Simulation summary

| formula | space group | system | functional | remark | result | expt. |
|---|---|---|---|---|---|---|
| Cs3Pb4Cl12 | #204 | - | r2SCAN+rVV10 | - | ωp 1.80 eV; r.m.s. Fermi speed 5.06 ×10⁵ m/s; figure of merit ρ0λ 81.4 ×10⁻¹⁶ Ω m² | - |
| Ag2ZnSiS4 | Pc | Al on Zn's site | r2SCAN with HSE06 band edges | - | (+1/-1) defect level above the top of the valence band 2.74 eV; (+1/-1) defect level below the bottom of the conduction band 0.21 eV | - |
| Hf4Ru3Cu | #47 | - | r2SCAN | - | unscreened Drude plasma frequency ħω_p 4.15 eV; lowest principal unscreened plasma frequency 3.68 eV; lowest plasmon frequency 12.80 eV; fraction of incident sunlight absorbed by an opaque specimen 46 %; light transmittance τv of a 10 nm layer 24 %; hyperbolic bandwidth 0.00 eV | - |
| RbNa2BO3 | Pmmn | - | r2SCAN | - | shear elastic modulus 22.3 GPa; elastic modulus 58.8 GPa; Poisson's ratio ν 0.32; density 3.32 g/cm3; incompressibility K 54.1 GPa; elastic anisotropy index Aᵁ 2.4 | - |
| HfWSi | Pnma | (100) surface, 13.8 Å film | mBEEF | - | density of states N(E) averaged over approximately EF ± 0.2 eV 0.490 states/eV per atom | - |
| chalcopyrite copper thiogallate | - | - | r2SCAN | - | incompressibility 86 GPa | bulk modulus 94 GPa (chalcopyrite) |
| ZrCuSiAs | #129 | - | r2SCAN + SOC | The undoped crystal's own electrons and holes change the coefficient by 10 μV/K or more up to 10²¹ per cm³ at 300 K, up to 10²¹ at 600 K and up to 10²¹ at 900 K, and the second set's often at heavier doping and lower temperature too. Those values, of which some even have their sign reversed, hang on the overlap, and on giving electrons and holes the same relaxation time. r2SCAN can close a real gap. HSE06 gives these bands no gap | intrinsic carrier concentration at room temperature 7.2e+20 cm^-3; intrinsic carrier concentration at 600 K 7.7e+20 cm^-3; intrinsic carrier concentration at 900 K 8.7e+20 cm^-3 | - |
| Sr2Mg2Cu | #15 | - | r2SCAN | - | Fermi-level DOS projected onto Sr 4d orbitals (per eV per Sr atom) 0.96; Fermi-level DOS projected onto Cu 3d orbitals (per eV per Cu atom) 0.062 | - |
| Sr2YAg5S6 | #12 | - | r2SCAN | - | hydrostatic pressure coefficient of the energy gap -40.3 meV/GPa; calculated hydrostatic deformation potential of the gap (dE_g/dlnV) 2.48 eV; incompressibility K 61.5 GPa | - |
| Gd3NiAlS7 | #173 | evaluated at temperature T = 300 K | r2SCAN | - | phonon frequency below which 50% of the heat is carried 35 1/cm; phonon frequency below which 90% of the heat is carried 82 1/cm | - |
| La3Pd2Sn7 | #65 | - | r2SCAN | - | ρλ along the worst axis 53.5 ×10⁻¹⁶ Ω m² | - |
| AgBi2InS5 | #36 | - | r2SCAN | - | incompressibility K 37.5 GPa | - |